C5H5NO3SZn (P21/c) / r2SCAN+rVV10 shifted to the HSE06 gap / E_onset (direct absorption, α = 1/μm): 4.35 eV / computed blueshift of the absorption onset from the bandgap: 0.30 eV / E_onset (direct absorption, α = 10/μm): 5.37 eV / direct optical absorption coefficient α at λ = 589 nm: 0.00 per μm / limiting efficiency of a 0.5-micrometre-thick solar cell based on the direct absorption spectrum: 0.0 %
ScSbO4 (C2/c) / r2SCAN shifted to the HSE06 gap / E_onset (direct absorption, α = 1/μm): 4.51 eV / computed blueshift of the absorption onset from the bandgap: 0.16 eV / E_onset (direct absorption, α = 10/μm): 5.17 eV / direct optical absorption coefficient α at λ = 589 nm: 0.00 per μm / limiting efficiency of a 0.5-micrometre-thick solar cell based on the direct absorption spectrum: 0.0 %
ZnSnTeO6 (P-31c) / r2SCAN shifted to the HSE06 gap / E_onset (direct absorption, α = 1/μm): 3.60 eV / computed blueshift of the absorption onset from the bandgap: 0.27 eV / E_onset (direct absorption, α = 10/μm): 5.23 eV / direct optical absorption coefficient α at λ = 589 nm: 0.00 per μm / limiting efficiency of a 0.5-micrometre-thick solar cell based on the direct absorption spectrum: 0.8 %
C14H14N4O4Zn (Cc) / r2SCAN+rVV10 shifted to the HSE06 gap / E_onset (direct absorption, α = 1/μm): 4.46 eV / computed blueshift of the absorption onset from the bandgap: 0.12 eV / E_onset (direct absorption, α = 10/μm): 4.66 eV / direct optical absorption coefficient α at λ = 589 nm: 0.00 per μm / limiting efficiency of a 0.5-micrometre-thick solar cell based on the direct absorption spectrum: 0.0 %
GaLi2BO4 (I-4) / r2SCAN shifted to the HSE06 gap / E_onset (direct absorption, α = 1/μm): 6.78 eV / computed blueshift of the absorption onset from the bandgap: 0.20 eV / E_onset (direct absorption, α = 10/μm): 7.14 eV / direct optical absorption coefficient α at λ = 589 nm: 0.00 per μm / limiting efficiency of a 0.5-micrometre-thick solar cell based on the direct absorption spectrum: 0.0 %
Fe2NiBr6Cl2 (P-3) / r2SCAN+U+rVV10 shifted to the HSE06 gap / E_onset (direct absorption, α = 1/μm): 2.90 eV / computed blueshift of the absorption onset from the bandgap: 0.29 eV / E_onset (direct absorption, α = 10/μm): 2.99 eV / direct optical absorption coefficient α at λ = 589 nm: 0.00 per μm / limiting efficiency of a 0.5-micrometre-thick solar cell based on the direct absorption spectrum: 5.1 %
TcRb2Br5F (I4mm) / r2SCAN+rVV10 shifted to the HSE06 gap / E_onset (direct absorption, α = 1/μm): 3.16 eV / computed blueshift of the absorption onset from the bandgap: 0.30 eV / E_onset (direct absorption, α = 10/μm): 3.24 eV / direct optical absorption coefficient α at λ = 589 nm: 0.00 per μm / limiting efficiency of a 0.5-micrometre-thick solar cell based on the direct absorption spectrum: 3.0 %
InKCl2F2 (P4/mmm) / r2SCAN shifted to the HSE06 gap / E_onset (direct absorption, α = 1/μm): 5.37 eV / computed blueshift of the absorption onset from the bandgap: 0.60 eV / E_onset (direct absorption, α = 10/μm): 6.03 eV / direct optical absorption coefficient α at λ = 589 nm: 0.00 per μm / limiting efficiency of a 0.5-micrometre-thick solar cell based on the direct absorption spectrum: 0.0 %
baryte (barium sulphate) / r2SCAN shifted to the HSE06 gap / E_onset (direct absorption, α = 1/μm): 8.50 eV / computed blueshift of the absorption onset from the bandgap: 0.38 eV / E_onset (direct absorption, α = 10/μm): 8.76 eV / direct optical absorption coefficient α at λ = 589 nm: 0.00 per μm / limiting efficiency of a 0.5-micrometre-thick solar cell based on the direct absorption spectrum: 0.0 %
C24H30Cl2N2O6 (P-1) / r2SCAN+rVV10 shifted to the HSE06 gap / E_onset (direct absorption, α = 1/μm): 4.75 eV / computed blueshift of the absorption onset from the bandgap: 0.04 eV / E_onset (direct absorption, α = 10/μm): 4.77 eV / direct optical absorption coefficient α at λ = 589 nm: 0.00 per μm / limiting efficiency of a 0.5-micrometre-thick solar cell based on the direct absorption spectrum: 0.0 %
GdLiS2 (I41/amd) / r2SCAN shifted to the HSE06 gap / E_onset (direct absorption, α = 1/μm): 3.52 eV / computed blueshift of the absorption onset from the bandgap: 0.57 eV / E_onset (direct absorption, α = 10/μm): 3.67 eV / direct optical absorption coefficient α at λ = 589 nm: 0.00 per μm / limiting efficiency of a 0.5-micrometre-thick solar cell based on the direct absorption spectrum: 1.4 %
FeRb2P2O6 (C2/m) / r2SCAN+U shifted to the HSE06 gap / E_onset (direct absorption, α = 1/μm): 4.82 eV / computed blueshift of the absorption onset from the bandgap: 0.66 eV / E_onset (direct absorption, α = 10/μm): 5.70 eV / direct optical absorption coefficient α at λ = 589 nm: 0.00 per μm / limiting efficiency of a 0.5-micrometre-thick solar cell based on the direct absorption spectrum: 0.0 %
Tl2AgFeF6 (R-3) / r2SCAN+U shifted to the HSE06 gap / E_onset (direct absorption, α = 1/μm): 3.87 eV / computed blueshift of the absorption onset from the bandgap: 0.27 eV / E_onset (direct absorption, α = 10/μm): 4.68 eV / direct optical absorption coefficient α at λ = 589 nm: 0.00 per μm / limiting efficiency of a 0.5-micrometre-thick solar cell based on the direct absorption spectrum: 0.2 %
ScCuCl4 (C2/c) / r2SCAN+rVV10 shifted to the HSE06 gap / E_onset (direct absorption, α = 1/μm): 3.46 eV / computed blueshift of the absorption onset from the bandgap: 0.24 eV / E_onset (direct absorption, α = 10/μm): 3.51 eV / direct optical absorption coefficient α at λ = 589 nm: 0.00 per μm / limiting efficiency of a 0.5-micrometre-thick solar cell based on the direct absorption spectrum: 1.4 %
FeK2P2O7 (P-421m) / r2SCAN+U shifted to the HSE06 gap / E_onset (direct absorption, α = 1/μm): 4.63 eV / computed blueshift of the absorption onset from the bandgap: 0.37 eV / E_onset (direct absorption, α = 10/μm): 6.90 eV / direct optical absorption coefficient α at λ = 589 nm: 0.00 per μm / limiting efficiency of a 0.5-micrometre-thick solar cell based on the direct absorption spectrum: 0.0 %
Na2Eu(CO3)F3 (Pbca) / r2SCAN shifted to the HSE06 gap / E_onset (direct absorption, α = 1/μm): 3.08 eV / computed blueshift of the absorption onset from the bandgap: 0.00 eV / E_onset (direct absorption, α = 10/μm): 3.08 eV / direct optical absorption coefficient α at λ = 589 nm: 0.00 per μm / limiting efficiency of a 0.5-micrometre-thick solar cell based on the direct absorption spectrum: 2.8 %
MnZnPbF6 (P-31c) / r2SCAN+U shifted to the HSE06 gap / E_onset (direct absorption, α = 1/μm): 5.14 eV / computed blueshift of the absorption onset from the bandgap: 0.65 eV / E_onset (direct absorption, α = 10/μm): 6.32 eV / direct optical absorption coefficient α at λ = 589 nm: 0.00 per μm / limiting efficiency of a 0.5-micrometre-thick solar cell based on the direct absorption spectrum: 0.0 %
C5H12CuN2O4 (P-1) / r2SCAN+rVV10 shifted to the HSE06 gap / E_onset (direct absorption, α = 1/μm): 3.97 eV / computed blueshift of the absorption onset from the bandgap: 0.01 eV / E_onset (direct absorption, α = 10/μm): 3.97 eV / direct optical absorption coefficient α at λ = 589 nm: 0.00 per μm / limiting efficiency of a 0.5-micrometre-thick solar cell based on the direct absorption spectrum: 0.0 %
PuCs4Cl7 (C2/m) / r2SCAN+rVV10 shifted to the HSE06 gap / E_onset (direct absorption, α = 1/μm): 3.99 eV / computed blueshift of the absorption onset from the bandgap: 0.49 eV / E_onset (direct absorption, α = 10/μm): 6.49 eV / direct optical absorption coefficient α at λ = 589 nm: 0.00 per μm / limiting efficiency of a 0.5-micrometre-thick solar cell based on the direct absorption spectrum: 0.0 %
RbH3Se2O6 (P212121) / r2SCAN shifted to the HSE06 gap / E_onset (direct absorption, α = 1/μm): 5.71 eV / computed blueshift of the absorption onset from the bandgap: 0.08 eV / E_onset (direct absorption, α = 10/μm): 5.75 eV / direct optical absorption coefficient α at λ = 589 nm: 0.00 per μm / limiting efficiency of a 0.5-micrometre-thick solar cell based on the direct absorption spectrum: 0.0 %
C14H14N8NiO2 (P21/c) / r2SCAN+rVV10 shifted to the HSE06 gap / E_onset (direct absorption, α = 1/μm): 3.05 eV / computed blueshift of the absorption onset from the bandgap: 0.16 eV / E_onset (direct absorption, α = 10/μm): 3.83 eV / direct optical absorption coefficient α at λ = 589 nm: 0.00 per μm / limiting efficiency of a 0.5-micrometre-thick solar cell based on the direct absorption spectrum: 3.8 %
MnSrKO4 (P212121) / r2SCAN+U shifted to the HSE06 gap / E_onset (direct absorption, α = 1/μm): 3.50 eV / computed blueshift of the absorption onset from the bandgap: 0.08 eV / E_onset (direct absorption, α = 10/μm): 3.74 eV / direct optical absorption coefficient α at λ = 589 nm: 0.00 per μm / limiting efficiency of a 0.5-micrometre-thick solar cell based on the direct absorption spectrum: 1.2 %
Sr2CoWO6 (strontium cobalt tungstate) (C2/m) / r2SCAN+U shifted to the HSE06 gap / E_onset (direct absorption, α = 1/μm): 3.64 eV / computed blueshift of the absorption onset from the bandgap: 0.45 eV / E_onset (direct absorption, α = 10/μm): 4.04 eV / direct optical absorption coefficient α at λ = 589 nm: 0.00 per μm / limiting efficiency of a 0.5-micrometre-thick solar cell based on the direct absorption spectrum: 0.9 %